At the r2SCAN meta-GGA level, ScRhAl (Pnma, #62) shows an energy above the ground-state hull of 33 meV/atom, a cohesion energy of 5.32 eV/atom, a DOS at the Fermi level of 0.57 per eV per atom, a Sommerfeld constant without mass enhancement of 4.05 mJ/(mol K²) and a density ρ of 5.72 g/cc. At the r2SCAN+rVV10 level, AgAuSb4 (P2/m, #10) shows an energy above the ground-state hull of 87 meV/atom, a cohesion energy of 2.97 eV/atom, a DOS at the Fermi level of 0.42 per eV per atom, a Sommerfeld constant without mass enhancement of 5.88 mJ/(mol K²), a density ρ of 8.85 g/cc and a ΔH_f (incl. SOC) of 0.056 eV/atom. According to r2SCAN+rVV10, K2NaAg2Cl7 (I4/mmm) has an energy above the ground-state hull of 72 meV/atom, a cohesion energy of 2.93 eV/atom, a DOS at the Fermi level of 0.17 per eV per atom, a Sommerfeld constant without mass enhancement of 4.7 mJ/(mol K²) and a density ρ of 2.98 g/cc. At the r2SCAN meta-GGA level, Os2MnAl (Fm-3m, #225) shows an energy above the ground-state hull of 0.0 meV/atom, a cohesion energy of 6.09 eV/atom, a DOS at the Fermi level of 0.36 per eV per atom, a Sommerfeld constant without mass enhancement of 3.40 mJ/(mol K²), a density ρ of 14.48 g/cc and a ΔH_f (incl. SOC) of -0.310 eV/atom. At the r2SCAN meta-GGA level, Ce2NiB10 (Pbam) shows an energy above the ground-state hull of 0.0 meV/atom, a cohesion energy of 6.35 eV/atom, a DOS at the Fermi level of 0.46 per eV per atom, a Sommerfeld constant without mass enhancement of 14.0 mJ/(mol K²) and a density ρ of 5.70 g/cc. At the r2SCAN meta-GGA level, TbOs2Si2 (I4/mmm, #139) (remark: 4f levels left out) shows an energy above the ground-state hull of 0.0 meV/atom, a DOS at the Fermi level of 0.50 per eV per atom, a Sommerfeld constant without mass enhancement of 5.90 mJ/(mol K²), a density ρ of 11.84 g/cc and a ΔH_f (incl. SOC) of -0.796 eV/atom. At the r2SCAN meta-GGA level, SrIr2Sb2 (C2/m, #12) shows an energy above the ground-state hull of 67 meV/atom, a cohesion energy of 4.77 eV/atom, a DOS at the Fermi level of 0.34 per eV per atom, a Sommerfeld constant without mass enhancement of 4.00 mJ/(mol K²), a density ρ of 10.16 g/cc and a ΔH_f (incl. SOC) of -0.514 eV/atom. According to r2SCAN meta-GGA, WNi2Pd6 (C2/m, #12) has an energy above the ground-state hull of 94 meV/atom, a cohesion energy of 4.65 eV/atom, a DOS at the Fermi level of 0.88 per eV per atom, a Sommerfeld constant without mass enhancement of 18.72 mJ/(mol K²), a density ρ of 12.35 g/cc and a ΔH_f (incl. SOC) of 0.008 eV/atom. According to r2SCAN meta-GGA, Ca2Rh2Al (Immm) has an energy above the ground-state hull of 5 meV/atom, a cohesion energy of 4.40 eV/atom, a DOS at the Fermi level of 0.42 per eV per atom, a Sommerfeld constant without mass enhancement of 4.95 mJ/(mol K²) and a density ρ of 5.09 g/cc. According to r2SCAN meta-GGA, Y4Co3Cu (Pmm2, #25) has an energy above the ground-state hull of 54 meV/atom, a cohesion energy of 4.41 eV/atom, a DOS at the Fermi level of 0.56 per eV per atom, a Sommerfeld constant without mass enhancement of 10.64 mJ/(mol K²) and a density ρ of 5.87 g/cc. At the r2SCAN meta-GGA level, Mg15In4Sn (P4/mmm) shows an energy above the ground-state hull of 12 meV/atom, a cohesion energy of 2.04 eV/atom, a DOS at the Fermi level of 0.38 per eV per atom, a Sommerfeld constant without mass enhancement of 18.2 mJ/(mol K²), a density ρ of 3.53 g/cc and a ΔH_f (incl. SOC) of -0.117 eV/atom. According to r2SCAN meta-GGA, SrLa2Zn6 (P6/mmm, #191) has an energy above the ground-state hull of 28 meV/atom, a cohesion energy of 2.37 eV/atom, a DOS at the Fermi level of 0.87 per eV per atom, a Sommerfeld constant without mass enhancement of 18.45 mJ/(mol K²) and a density ρ of 6.00 g/cc. At the r2SCAN meta-GGA level, LuAu2 (I4/mmm, #139) shows an energy above the ground-state hull of 0.0 meV/atom, a cohesion energy of 4.64 eV/atom, a DOS at the Fermi level of 0.31 per eV per atom, a Sommerfeld constant without mass enhancement of 2.19 mJ/(mol K²), a density ρ of 15.91 g/cc and a ΔH_f (incl. SOC) of -0.933 eV/atom. According to r2SCAN meta-GGA, AgZn2Al3 (Cmc21, #36) has an energy above the ground-state hull of 87 meV/atom, a cohesion energy of 2.70 eV/atom, a DOS at the Fermi level of 0.21 per eV per atom, a Sommerfeld constant without mass enhancement of 2.94 mJ/(mol K²) and a density ρ of 5.23 g/cc. At the r2SCAN meta-GGA level, ScZnAl (Imma, #74) shows an energy above the ground-state hull of 15 meV/atom, a cohesion energy of 3.50 eV/atom, a DOS at the Fermi level of 0.73 per eV per atom, a Sommerfeld constant without mass enhancement of 5.16 mJ/(mol K²) and a density ρ of 4.42 g/cc. At the r2SCAN meta-GGA level, Cu2Zn7Ga2 (C2/m, #12) shows an energy above the ground-state hull of 72 meV/atom, a cohesion energy of 2.15 eV/atom, a DOS at the Fermi level of 0.26 per eV per atom, a Sommerfeld constant without mass enhancement of 6.6 mJ/(mol K²) and a density ρ of 7.64 g/cc.